Calculated properties

KAsF6 (#166); r2SCAN meta-GGA; E above hull 0.0 meV atom⁻¹; cohesion energy 3.77 eV per atom; ρ 3.37 g/cm^3